MoNa3O4 in Pmn2_1 (temperature: 300) was studied in DFT-HSE06, where its fraction of the scattering of heat-carrying phonons arising from four-phonon (4ph) processes in an HSE06 Boltzmann transport calculation at room temperature equals 21.0 % and its mean free path above which phonons carry half of the heat at room temperature (Boltzmann transport, HSE06) equals 18.0 nm.